Simulation summary

We ran r2SCAN on Au$_{2}$ZnGa$_{2}$ intermetallic (P$\bar{3}$m1) and found that its interband ε2 (3 eV) is 16 and its interband ε2 (5 eV) is 3.3.

When Ba$_{3}$CuGa$_{4}$ intermetallic (Pmmn) is calculated with r2SCAN, the interband ε2 (0.5 eV) is 27, the interband ε2 (0.75 eV) is 25, the interband ε2 (1 eV) is 29, the interband ε2 (1.25 eV) is 23, the interband ε2 (1.5 eV) is 21 and the interband ε2 (2 eV) is 17.

When ZrPdCu$_{4}$ intermetallic (F$\bar{4}$3m) is calculated with r2SCAN, the interband ε2 (0.5 eV) is 103, the interband ε2 (0.75 eV) is 61, the interband ε2 (1 eV) is 43, the interband ε2 (1.25 eV) is 19, the interband ε2 (1.5 eV) is 10 and the interband ε2 (2 eV) is 26.

We ran r2SCAN on ThPt2Ge2 (P4/nmm) and found that its interband ε2 (3 eV) is 12 and its interband ε2 (5 eV) is 9.9.

When calcium palladium zinc antimonide (Ca$_{2}$Pd$_{4}$ZnSb$_{3}$) (P$\bar{4}$m2) is calculated with r2SCAN, the interband ε2 (3 eV) is 6.2 and the interband ε2 (5 eV) is 6.1.

When Ag$_{5}$TeO$_{5}$ (C2/m) is calculated with r2SCAN, the interband ε2 (3 eV) is 2.7 and the interband ε2 (5 eV) is 4.4.

We ran r2SCAN on ScAuGa intermetallic (P$\bar{6}$m2) and found that its interband ε2 (0.5 eV) is 33, its interband ε2 (0.75 eV) is 28, its interband ε2 (1 eV) is 29, its interband ε2 (1.25 eV) is 23, its interband ε2 (1.5 eV) is 22 and its interband ε2 (2 eV) is 20.

When La5P4O (I4) is calculated with r²SCAN+rVV10, the interband ε2 (0.5 eV) is 11, the interband ε2 (0.75 eV) is 3.5, the interband ε2 (1 eV) is 1.4, the interband ε2 (1.25 eV) is 1.1, the interband ε2 (1.5 eV) is 3.3 and the interband ε2 (2 eV) is 6.7.

When Ti4FeIr (P4/mmm) is calculated with r2SCAN, the interband ε2 (0.5 eV) is 61, the interband ε2 (0.75 eV) is 33, the interband ε2 (1 eV) is 27, the interband ε2 (1.25 eV) is 29, the interband ε2 (1.5 eV) is 29 and the interband ε2 (2 eV) is 33.

When NbWFe$_{4}$ intermetallic (F$\bar{4}$3m) is calculated with r2SCAN, the interband ε2 (0.5 eV) is 84, the interband ε2 (0.75 eV) is 66, the interband ε2 (1 eV) is 54, the interband ε2 (1.25 eV) is 40, the interband ε2 (1.5 eV) is 31 and the interband ε2 (2 eV) is 32.

We ran r2SCAN on YZr$_{2}$Ga$_{6}$ intermetallic (P6/mmm) and found that its interband ε2 (0.5 eV) is 22, its interband ε2 (0.75 eV) is 22, its interband ε2 (1 eV) is 29, its interband ε2 (1.25 eV) is 28, its interband ε2 (1.5 eV) is 25 and its interband ε2 (2 eV) is 20.

When YCrAl$_{5}$ intermetallic (P4/mmm) is calculated with r2SCAN, the interband ε2 (0.5 eV) is 26, the interband ε2 (0.75 eV) is 23, the interband ε2 (1 eV) is 17, the interband ε2 (1.25 eV) is 18, the interband ε2 (1.5 eV) is 21 and the interband ε2 (2 eV) is 19.

When ordered Hf$_{2}$Sn$_{0.5}$Si$_{0.5}$ (P4/mcc) is calculated with r2SCAN, the interband ε2 (3 eV) is 13 and the interband ε2 (5 eV) is 8.5.

When CaY$_{2}$Au$_{6}$ intermetallic (P6/mmm) is calculated with r2SCAN, the interband ε2 (3 eV) is 5.9 and the interband ε2 (5 eV) is 5.8.

When Y4ZrSb5 (I4/mmm) is calculated with r²SCAN+rVV10, the interband ε2 (0.5 eV) is 19, the interband ε2 (0.75 eV) is 12, the interband ε2 (1 eV) is 12, the interband ε2 (1.25 eV) is 11, the interband ε2 (1.5 eV) is 12 and the interband ε2 (2 eV) is 11.

We ran r2SCAN on Heusler ScPd$_{2}$Sn (Fm$\bar{3}$m) and found that its interband ε2 (0.5 eV) is 37, its interband ε2 (0.75 eV) is 29, its interband ε2 (1 eV) is 19, its interband ε2 (1.25 eV) is 10, its interband ε2 (1.5 eV) is 27 and its interband ε2 (2 eV) is 11.

We ran r2SCAN on Y$_{2}$FeGa intermetallic (P4/mmm) and found that its interband ε2 (0.5 eV) is 39, its interband ε2 (0.75 eV) is 33, its interband ε2 (1 eV) is 25, its interband ε2 (1.25 eV) is 20, its interband ε2 (1.5 eV) is 15 and its interband ε2 (2 eV) is 19.

When Y$_{2}$AuGa intermetallic (P4/mmm) is calculated with r2SCAN, the interband ε2 (3 eV) is 11 and the interband ε2 (5 eV) is 5.6.

We ran r2SCAN on TiCo$_{4}$Al$_{3}$ intermetallic (I4/mmm) and found that its interband ε2 (3 eV) is 17 and its interband ε2 (5 eV) is 9.0.

When Sc2Pd6Ga (R-3m) is calculated with r2SCAN, the interband ε2 (0.5 eV) is 34, the interband ε2 (0.75 eV) is 28, the interband ε2 (1 eV) is 19, the interband ε2 (1.25 eV) is 23, the interband ε2 (1.5 eV) is 26 and the interband ε2 (2 eV) is 27.

When Sc4Ir3Pd (P4/mmm) is calculated with r2SCAN, the interband ε2 (3 eV) is 6.6 and the interband ε2 (5 eV) is 16.

When Sc$_{3}$Ni$_{2}$Ga$_{3}$ intermetallic (P$\bar{6}$2m) is calculated with r2SCAN, the interband ε2 (3 eV) is 13 and the interband ε2 (5 eV) is 7.7.

When Hf$_{4}$ZnC$_{2}$N (R$\bar{3}$m) is calculated with r2SCAN, the interband ε2 (0.5 eV) is 27, the interband ε2 (0.75 eV) is 42, the interband ε2 (1 eV) is 23, the interband ε2 (1.25 eV) is 20, the interband ε2 (1.5 eV) is 19 and the interband ε2 (2 eV) is 16.

When Ti2Cr3Si (P63/mmc) is calculated with r2SCAN, the interband ε2 (0.5 eV) is 80, the interband ε2 (0.75 eV) is 49, the interband ε2 (1 eV) is 43, the interband ε2 (1.25 eV) is 46, the interband ε2 (1.5 eV) is 37 and the interband ε2 (2 eV) is 32.

We ran r2SCAN on FeNiAl$_{2}$ intermetallic (P4/mmm) and found that its interband ε2 (0.5 eV) is 66, its interband ε2 (0.75 eV) is 77, its interband ε2 (1 eV) is 35, its interband ε2 (1.25 eV) is 36, its interband ε2 (1.5 eV) is 31 and its interband ε2 (2 eV) is 16.

When TiFeIr$_{4}$Zn$_{2}$ intermetallic (P4/mmm) is calculated with r2SCAN, the interband ε2 (0.5 eV) is 22, the interband ε2 (0.75 eV) is 17, the interband ε2 (1 eV) is 15, the interband ε2 (1.25 eV) is 18, the interband ε2 (1.5 eV) is 29 and the interband ε2 (2 eV) is 31.

When CaPd$_{4}$In intermetallic (F$\bar{4}$3m) is calculated with r2SCAN, the interband ε2 (3 eV) is 8.4 and the interband ε2 (5 eV) is 7.0.

When ZrCuGaAl intermetallic (Pmmm) is calculated with r2SCAN, the interband ε2 (0.5 eV) is 23, the interband ε2 (0.75 eV) is 22, the interband ε2 (1 eV) is 22, the interband ε2 (1.25 eV) is 19, the interband ε2 (1.5 eV) is 16 and the interband ε2 (2 eV) is 15.

When PtTi3N2 (P63/mmc) is calculated with r2SCAN, the interband ε2 (0.5 eV) is 87, the interband ε2 (0.75 eV) is 66, the interband ε2 (1 eV) is 48, the interband ε2 (1.25 eV) is 38, the interband ε2 (1.5 eV) is 28 and the interband ε2 (2 eV) is 17.

When Ba2Nd2Co4O11 (P2/m) is calculated with r²SCAN+U, the interband ε2 (0.5 eV) is 3.0, the interband ε2 (0.75 eV) is 3.5, the interband ε2 (1 eV) is 3.6, the interband ε2 (1.25 eV) is 2.3, the interband ε2 (1.5 eV) is 3.6 and the interband ε2 (2 eV) is 3.7.

We ran r2SCAN on MnNiPd$_{2}$ intermetallic (P4/mmm) and found that its interband ε2 (0.5 eV) is 26, its interband ε2 (0.75 eV) is 34, its interband ε2 (1 eV) is 29, its interband ε2 (1.25 eV) is 21, its interband ε2 (1.5 eV) is 20 and its interband ε2 (2 eV) is 21.

When Sr$_{2}$AgAu intermetallic (Pmc2$_{1}$) is calculated with r2SCAN, the interband ε2 (3 eV) is 5.1 and the interband ε2 (5 eV) is 3.6.